DFT results

Within perturbation theory (r²SCAN), Cd2ZnAs6 [F222] (temperature: 900, bands: hse06, carriers: holes, doping: 19) is found to have an electronic relative permittivity ε<sub>el</sub> provided to AMSET of 13.1. Within r²SCAN, CoPtZn2 [P4/mmm] is found to have a ρλ figure of merit along the worst transport axis of 17.0 ×10⁻¹⁶ Ω m². La<sub>3</sub>LuO<sub>6</sub> (lanthanum lutetium oxide) [P-6m2, no. 187] was studied in r²SCAN, where its net spin moment equals 0.00 Bohr magnetons per atom. The (110) surface of Mn2CoAl [P4mm] (8.0 Å film) was studied in HSE (remark: doubtful: it includes the strain energy of another functional's geometry), where its γ<sub>surf</sub> equals 1.25 J/m^2. Within HSE, the (110) surface of RuRhZnSn [F-43m] (8.7 Å film) is found to have an electron work function of 4.66 eV. MgZr<sub>2</sub>Zn<sub>3</sub> intermetallic [P4/mmm, no. 123] was studied in r²SCAN, where its ρλ figure of merit along the worst transport axis equals 24.8 ×10⁻¹⁶ Ω m² and its current spin polarisation P equals -11 %. Within TPSS, Cs<sub>4</sub>HfO<sub>4</sub> (cesium hafnium oxide) [C2/m, no. 12] (remark: doubtful: it includes the strain energy of another functional's geometry) is found to have a ΔH<sub>f</sub> of -1.67 eV atom⁻¹. Within r²SCAN, Hf<sub>3</sub>Cu<sub>4</sub>Si<sub>2</sub> (hafnium copper silicide) [P-62m, no. 189] is found to have a mass per unit volume of 10.44 g/cc, a decomposition energy (negative if stable) of -27 meV atom⁻¹, an energy of cohesion of 5.42 eV atom⁻¹ and a total density of states (TDOS) at E<sub>F</sub> of 0.33 per eV per atom. SrNi<sub>9</sub>P<sub>5</sub> (strontium nickel phosphide) [P6<sub>3</sub>/mmc, no. 194] was studied in r²SCAN, where its ε″ (interband, 0.5 eV) equals 55, its ε″ (interband, 0.75 eV) equals 31, its ε″ (interband, 1 eV) equals 22, its ε″ (interband, 1.25 eV) equals 19, its ε″ (interband, 1.5 eV) equals 21 and its ε″ (interband, 2 eV) equals 20. Within r²SCAN, HfNiC [P-62m] is found to have an unscreened Drude plasma energy of 1.69 eV, an unscreened plasma energy (minimum over polarisation directions) of 1.34 eV, a position of the lowest plasmon resonance of 19.23 eV, an opaque-surface solar absorptance α<sub>sol</sub> of 52 %, a daylight transmittance of a 10 nm film of 28 % and a width of the hyperbolic frequency range of 0.00 eV. Electron transport in tiemannite (HgSe) was studied in r²SCAN with spin–orbit coupling (remark: The undoped crystal's own electrons and holes change the coefficient by 10 μV/K or more up to 10¹⁸ per cm³ at 300 K, up to 10¹⁹ at 600 K and up to 10¹⁹ at 900 K, and the second set's often at heavier doping and lower temperature too. Those values hang on the overlap, and on giving electrons and holes the same relaxation time. r2SCAN can close a real gap. HSE06 gives these bands no gap), where its 900 K Seebeck coefficient when doped to 1e+18 carriers per cubic centimeter equals -37 uV/K, its 900 K Seebeck coefficient when doped to 1e+19 carriers per cubic centimeter equals -57 uV/K and its 900 K Seebeck coefficient when doped to 1e+20 carriers per cubic centimeter equals -71 uV/K. MgAl2O4 spinel [Fd-3m] was studied in r²SCAN+rVV10, where its shear modulus μ equals 107 GPa and its Young's modulus equals 272 GPa. When it is measured, the shear modulus is 108.3 GPa (spinel, single crystal, 298 K, natural crystal, isotropic Hashin-Shtrikman average of single-crystal constants, rectangular parallelepiped resonance) and the Young's modulus is 260 GPa (spinel, typical, dense ceramic). Within r²SCAN+rVV10 with HSE06 band edges, O<sub>Cl</sub> in NbSe<sub>2</sub>Cl<sub>2</sub> [P-1, no. 2] (site 2i at 0.16 0.99 0.78) is found to have an E<sub>ZPL</sub> (hole capture, initial charge -1) of 1.30 eV, a Franck–Condon shift for hole capture at charge -1 of 0.45 eV, a mean phonon energy ħω for hole capture at q = -1 of 29 meV, a lower limit on the Huang–Rhys factor for hole capture by a center of charge -1 of 15.9, a classical NMP hole-capture barrier (initial charge state -1) of 0.39 eV and a luminescence band maximum for radiative capture of a hole by the defect with charge -1 of 0.84 eV. Within r²SCAN, RhSbSe [Pca2<sub>1</sub>, no. 29] is found to have a B<sub>0</sub> of 123 GPa. CoAs<sub>2</sub>O<sub>6</sub> [P-31m, no. 162] was studied in r²SCAN+U, where its mass per unit volume equals 5.66 g/cc and its decomposition energy (negative if stable) equals -59 meV atom⁻¹. Within r²SCAN, Ti<sub>4</sub>As<sub>3</sub> (titanium arsenide) [I-43d, no. 220] is found to have a L* (CIELAB colour) of 72, a redness (a*) of 6, a colour coordinate b* of 3 and a C* of 7. Li2Zr2CoIrSn2 [P-4m2] was studied in r²SCAN, where its effective mass of electrons in the (001) plane equals 3.3 m0 and its effective electron mass in the c direction equals 1.3 m0. LiTiRhGe (lithium titanium rhodium germanide) [F-43m, no. 216] was studied in PET-MAD-S 1.6 (machine-learned potential), where its ΔH<sub>f</sub> equals -0.67 eV atom⁻¹. Within LDA, Pd<sub>4</sub>Ni intermetallic [I4/mmm, no. 139] (+2% uniaxial strain along [110]) is found to have a net spin moment of 0.36 Bohr magnetons per atom. Ru<sub>2</sub>VGe (ruthenium vanadium germanide) [P4/mmm, no. 123] was studied in r²SCAN, where its ε″ (interband, 3 eV) equals 25 and its ε″ (interband, 5 eV) equals 12. Within r²SCAN, La5MgZn4 [P4/mmm] is found to have a ⟨V<sub>Bader</sub>⟩(La) of 27.0 Å^3, a ⟨V<sub>Bader</sub>⟩(Mg) of 29.0 Å^3 and a ⟨V<sub>Bader</sub>⟩(Zn) of 27.5 Å^3. LiBi<sub>3</sub>O<sub>4</sub>Br<sub>2</sub> [Amm2, no. 38] was studied in r²SCAN, where its mean Bader effective charge Q<sub>B</sub> of Li equals 0.92 e, its mean Bader effective charge Q<sub>B</sub> of Bi equals 1.87 e, its mean Bader effective charge Q<sub>B</sub> of O equals -1.27 e and its mean Bader effective charge Q<sub>B</sub> of Br equals -0.72 e. Mg4Sn2STe5 [P3m1] was studied in r²SCAN (remark: without LO-TO splitting), where its highest optical phonon frequency at Γ equals 272 1/cm. C<sub>12</sub>H<sub>30</sub>Cl<sub>2</sub>N<sub>2</sub>NiO<sub>6</sub> [P-1, no. 2] was studied in r²SCAN+rVV10, where its convex hull distance ΔE<sub>hull</sub> equals 157 meV atom⁻¹, its energy of cohesion equals 4.14 eV atom⁻¹ and its mass per unit volume equals 1.69 g/cc. Ga<sub>2</sub>Al<sub>2</sub>As<sub>3</sub>Sb [C2, no. 5] was studied in SG4, where its volume equals 24.1 Å³ per atom. La<sub>3</sub>CuGeSe<sub>7</sub> [P6<sub>3</sub>, no. 173] was studied in HSE06+D3, where its theoretical band gap equals 2.13 eV. Measurements on it find a band gap of 2.0 eV (hexagonal, approximate value). NaAuThSe3 [Cmcm] was studied in r²SCAN with spin–orbit coupling, where its valence-band spin splitting equals 0.00 meV, its linear-in-k valence-band spin-splitting parameter equals 0.00 eV Å, its spin-splitting energy ΔE (CB) equals 0.00 meV and its coefficient α of the linear-in-k spin splitting in the conduction band equals 0.00 eV Å. Within r²SCAN, V<sub>Co</sub><sup>×</sup> in Mn<sub>2</sub>Co<sub>3</sub>Al intermetallic [Cmmm, no. 65] (site 2c at 0.5 0 0.5, Co-rich) is found to have a formation energy without structural relaxation of 1.83 eV and a ΔM<sub>tot</sub> of 3.3 Bohr magnetons. Within r²SCAN, Ce<sub>4</sub>Tm<sub>11</sub>S<sub>22</sub> (cerium thulium sulfide) [C2/m, no. 12] is found to have a mean Bader effective charge Q<sub>B</sub> of Ce of 1.86 e, a mean Bader effective charge Q<sub>B</sub> of Tm of 1.98 e and a mean Bader effective charge Q<sub>B</sub> of S of -1.33 e. Within r²SCAN+rVV10, Si<sub>46</sub>Te<sub>54</sub> glass (remark: a learned potential made the glass; this method failed its lab check; its conductivities tend to be low) is found to have a vibrational thermal conductivity at 600 K in the Allen–Feldman model of 0.143 W/mK. Within r²SCAN, Ti<sub>2</sub>GeSi [P2<sub>1</sub>/m, no. 11] (at 300 K) is found to have a median mean free path of heat-carrying phonons of 40 nm, a median heat-carrier speed of 3.4 km/s and a median lifetime of the phonons responsible for heat conduction of 11 ps. Co<sub>8</sub>O<sub>2</sub>(AsO<sub>6</sub>)(AsO<sub>4</sub>)<sub>2</sub> [C2/m, no. 12] was studied in r²SCAN+U, where its convex hull distance ΔE<sub>hull</sub> equals 48 meV atom⁻¹ and its mass per unit volume equals 5.41 g/cc. When Co8O2(AsO6)(AsO4)2 (cobalt aerugite, R-3m) is measured, the density is 5.32 g/cm³ (single crystal, X-ray density).